Simulation summary

O6 Sn2 Ti1 Zr1 (I4mm, #107) was studied in DFT (PBEsol), where its ⟨ε$_∞$⟩ equals 6.888 and its n$_∞$ (orientational average) equals 2.625.

Within DFT (PBE), 2H-carborundum (P6$_3$mc, #186) (at 6 GPa) is found to have a lowest optical phonon frequency at Γ (imaginary shown as negative) of 256.3 1/cm.